First-principles data

Formula, Space group, Functional, Remark, Result
orthorhombic ZnSeO₃, "Pbca, orthorhombic", RPBE, it relaxed far from the starting structure, unit cell volume 708.4 Å³; number of atoms in the cell 40
ScHf3Zr2, P-62m, SevenNet-l3i5 (machine-learned potential), -, unit cell volume (Z = 1) 138.6 Å³; volume per atom 23.11 Å³